{"formula": "ordered CaMg₁.₅Zn₀.₅", "sg": "P6₃/mmc", "xc": "r2SCAN", "closest Mg–Zn contact distance [Å]": 2.95, "closest Ca–Mg contact distance [Å]": 3.45}
{"formula": "La3Rh2Ga2", "sg": "Pbcm", "xc": "r2SCAN", "closest Rh–Ga contact distance [Å]": 2.62, "closest La–Rh contact distance [Å]": 2.86, "closest La–Ga contact distance [Å]": 3.12}
{"formula": "PdPtAuBi", "sg": "F-43m", "xc": "r2SCAN", "closest Pd–Au contact distance [Å]": 2.88, "closest Pd–Bi contact distance [Å]": 2.88, "closest Pt–Au contact distance [Å]": 2.88}
{"formula": "Y₂SrSi₂S₈", "sg": "Cc", "xc": "r2SCAN", "closest Si–S contact distance [Å]": 2.10, "closest Y–S contact distance [Å]": 2.72, "closest Sr–S contact distance [Å]": 2.92}
{"formula": "SnIr₆Mg₅", "sg": "Cmmm", "xc": "r2SCAN", "closest Mg–Ir contact distance [Å]": 2.67, "closest Ir–Sn contact distance [Å]": 2.70}
{"formula": "Rb5AgO2S", "sg": "P4/mmm", "xc": "r2SCAN+rVV10", "closest Ag–O contact distance [Å]": 2.00, "closest Rb–O contact distance [Å]": 2.70, "closest Rb–S contact distance [Å]": 3.56}
{"formula": "C₁₄H₂₈MnN₆O₄S₂", "sg": "P-1", "xc": "r2SCAN+rVV10", "closest H–C contact distance [Å]": 1.09, "closest N–C contact distance [Å]": 1.18, "closest C–O contact distance [Å]": 1.24, "closest C–S contact distance [Å]": 1.62, "closest N–Mn contact distance [Å]": 2.15}
{"formula": "Cs₂H₂TeSe", "sg": "Pm", "xc": "r2SCAN+rVV10", "closest H–Se contact distance [Å]": 1.47, "closest H–Te contact distance [Å]": 1.67, "closest Cs–H contact distance [Å]": 3.38}
{"formula": "InAg₂Se₂S", "sg": "Cc", "xc": "r2SCAN+rVV10", "closest Ag–S contact distance [Å]": 2.45, "closest In–S contact distance [Å]": 2.46, "closest Ag–Se contact distance [Å]": 2.56, "closest In–Se contact distance [Å]": 2.58}
{"formula": "RhCr₅", "sg": "Cmmm", "xc": "r2SCAN", "minimum Cr–Cr interatomic distance [Å]": 2.57, "closest Cr–Rh contact distance [Å]": 2.59}
{"formula": "In₂Mg₄Ba", "sg": "P4₂/mnm", "xc": "r2SCAN", "closest Mg–In contact distance [Å]": 2.99, "closest Ba–In contact distance [Å]": 3.59}
{"formula": "Bi₂SrSe₄", "sg": "R-3m", "xc": "r2SCAN+rVV10", "closest Bi–Se contact distance [Å]": 2.86, "closest Sr–Se contact distance [Å]": 3.07}
{"formula": "BaMgPd2Ga2", "sg": "P-3m1", "xc": "r2SCAN", "closest Pd–Ga contact distance [Å]": 2.57, "closest Mg–Pd contact distance [Å]": 2.76, "closest Ba–Ga contact distance [Å]": 3.48}
{"formula": "Fe2Ir9Zn", "sg": "P4/mmm", "xc": "r2SCAN", "closest Fe–Ir contact distance [Å]": 2.65, "minimum Ir–Ir interatomic distance [Å]": 2.68, "closest Ir–Zn contact distance [Å]": 2.70}
{"formula": "NiRuP", "sg": "P4/nmm", "xc": "r2SCAN", "closest Ru–P contact distance [Å]": 2.27, "closest Ni–P contact distance [Å]": 2.30}
{"formula": "PdCa₄N", "sg": "C2/c", "xc": "r2SCAN", "closest Ca–N contact distance [Å]": 2.40, "closest Ca–Pd contact distance [Å]": 2.84}
{"formula": "Ti4Mo2Si3C3", "sg": "C2/c", "xc": "r2SCAN", "closest Mo–C contact distance [Å]": 2.07, "closest Ti–C contact distance [Å]": 2.10, "closest Mo–Si contact distance [Å]": 2.58}
{"formula": "Ru₂NiY₄", "sg": "R-3m", "xc": "r2SCAN", "closest Y–Ru contact distance [Å]": 2.89, "closest Y–Ni contact distance [Å]": 2.93}
{"formula": "UScSr₂O₆", "sg": "P2₁/c", "xc": "r2SCAN+U", "closest Sc–O contact distance [Å]": 2.12, "closest U–O contact distance [Å]": 2.15, "closest Sr–O contact distance [Å]": 2.52}
{"formula": "GaSeF", "sg": "Pnnm", "xc": "r2SCAN+rVV10", "closest Ga–F contact distance [Å]": 1.78, "closest Ga–Se contact distance [Å]": 2.42}
{"formula": "Ca3In2P4", "sg": "Pnnm", "xc": "r2SCAN", "closest In–P contact distance [Å]": 2.56, "closest Ca–P contact distance [Å]": 2.86}
{"formula": "CaBiO₅N", "sg": "Imm2", "xc": "r2SCAN+rVV10", "closest N–O contact distance [Å]": 1.23, "closest Bi–O contact distance [Å]": 2.18, "closest Ca–O contact distance [Å]": 2.24}
{"formula": "Mg₂ScLa", "sg": "P4/mmm", "xc": "r2SCAN", "closest Sc–Mg contact distance [Å]": 3.12, "closest La–Mg contact distance [Å]": 3.48}
{"formula": "Mg₃₀CuSrO₃₂", "sg": "P4/mmm", "xc": "r2SCAN+U", "closest Mg–O contact distance [Å]": 1.94, "closest Cu–O contact distance [Å]": 2.06, "closest Sr–O contact distance [Å]": 2.30}
{"formula": "Sc₂ZnS₄ thiospinel", "xc": "r2SCAN", "closest Zn–S contact distance [Å]": 2.35, "closest Sc–S contact distance [Å]": 2.58}
{"formula": "Pb2PaBr8", "sg": "C2/m", "xc": "r2SCAN+rVV10", "closest Pb–Br contact distance [Å]": 2.71, "closest Pa–Br contact distance [Å]": 2.80}
{"formula": "Zn₄CuCa", "sg": "Pmma", "xc": "r2SCAN", "closest Cu–Zn contact distance [Å]": 2.35, "closest Ca–Cu contact distance [Å]": 2.81}
{"formula": "Ba₂Ge₂Se₅", "sg": "Pnma", "xc": "r2SCAN+rVV10", "closest Ge–Se contact distance [Å]": 2.33, "closest Ba–Se contact distance [Å]": 3.35}
{"formula": "Rb2NbI2Cl4", "sg": "Fmmm", "xc": "r2SCAN+rVV10", "closest Nb–Cl contact distance [Å]": 2.37, "closest Nb–I contact distance [Å]": 2.83, "closest Rb–Cl contact distance [Å]": 3.69}
{"formula": "ReO3F", "sg": "P2/c", "xc": "r2SCAN+rVV10", "closest Re–O contact distance [Å]": 1.68, "closest Re–F contact distance [Å]": 2.14}
{"formula": "half-Heusler SnPdHf", "sg": "F-43m", "xc": "r2SCAN", "closest Hf–Pd contact distance [Å]": 2.74, "closest Pd–Sn contact distance [Å]": 2.74}
{"formula": "Na3WH8", "sg": "I-42m", "xc": "r2SCAN", "closest W–H contact distance [Å]": 1.75, "closest Na–H contact distance [Å]": 2.25}